Computed values

crystal & space group & theory & states at the Fermi level [per eV per atom] \\
\hline
Tl4MgU3Te8 & R-3m & r2SCAN+rVV10 & 0.20 \\
Al$_2$Ga$_2$Ba & I4/mmm & r2SCAN & 0.29 \\
AuTa$_4$C$_2$S & P$\bar{6}$m2 & r2SCAN & 0.28 \\
Ti11Ni4 & P42/mnm & r2SCAN & 0.86 \\
Pt$_9$Ni$_2$Mo & P4/mmm & r2SCAN & 0.95 \\
Y$_2$SrGe$_2$ & P4/mbm & r2SCAN & 0.34 \\
FeY$_6$ & Pnma & r2SCAN & 0.77 \\
AlZnNiLa & R3m & r2SCAN & 0.80 \\
Ga$_8$In$_6$Mg & R$\bar{3}$ & r2SCAN & 0.43 \\
AuPtSr$_2$ & Amm2 & r2SCAN & 0.39 \\
Rh4AgZnGa2 & P4/mmm & r2SCAN & 0.51 \\
Ag$_6$Ca$_2$P$_5$ & I4/mmm & r2SCAN & 0.17 \\
Fe$_8$WSc$_3$ & R3m & r2SCAN & 0.55 \\
MnU$_6$ & I4/mcm & r2SCAN & 1.88 \\
In6Ga7 & R-3m & r2SCAN & 0.41 \\
AlGa$_4$In & C2/m & r2SCAN & 0.36 \\